First-principles data

MoCo4Al5 (P4/mmm), +2.4% biaxial strain in the (001) plane; HSE06 (remark: doubtful); energy relative to the unstrained cell: 16.62 meV/atom
Sr2LaPtO6(010) slab (P21/c), O-terminated, with O and Sr beneath; r²SCAN; outer atoms move out from slab middle (O): -0.48 Å
theta-Al2O3, H_O (site 1 of 3), 2.78% H; HSE06; theoretical widest gap near the Fermi level: 5.074 eV; theoretical gap between filled and empty levels: 1.484 eV; net spin moment of the cell: 1 μB; largest spin moment on one atom: 0.109 μB; vs expt.: undoped Al2O3 (θ, C2/m): band gap 7.4 eV
NbMoS4 (P-6m2); r²SCAN+rVV10; log moment slope with log volume: 1.29; hydrostatic bulk modulus: 36.8 GPa
Ag2SiS3(001)/HoNiSb(110) interface; r²SCAN+rVV10; work of separation: 1.29 J/m²; shortest distance across: 2.27 Å; interface dipole: 0.25 eV
HgSiF6 (R-3); HSE06 (remark: or more); least vertical distance from the electrons' band to the next, near its edge, in HSE06: 3 eV; least vertical distance from the electrons' band to the next, near its edge, in HSE06, up to 5 eV: 5.00 eV
Zr3PN6 (Cmc21); r²SCAN; mean interband ε2 from 800 to 2500 nm: 3.9
Co3Ni2 (R-3m); r²SCAN; log moment slope with log volume: 0.45; hydrostatic bulk modulus: 225 GPa